Simulation summary

Q: What does r2SCAN give for tetragonal Pt6InAs (P4/mmm)?
A: The reflectance (450 nm) is 61 %, the reflectance (550 nm) is 59 %, the reflectance (633 nm) is 60 % and the reflectance (650 nm) is 61 %.

Q: What does r²SCAN with HSE06 band edges give for lanthanum monotelluride in contact with gallium nitride (10-10) (remark: this method failed its lab check)?
A: The electron barrier is 1.14 eV and the hole barrier is 2.01 eV.

Task: estimate the r2SCAN result for triclinic Nd2Cu(SO4)2(TeO3)2 (P-1) (temperature: 600 K).
Answer: median speed (heat carriers) 2.3 km/s

Q: What does r2SCAN give for hexagonal Y3RuGa3Si2 (P-62m)?
A: The mean Bader basin volume (Y) is 15.4 Å³, the mean Bader basin volume (Ru) is 22.4 Å³, the mean Bader basin volume (Ga) is 17.8 Å³ and the mean Bader basin volume (Si) is 25.6 Å³.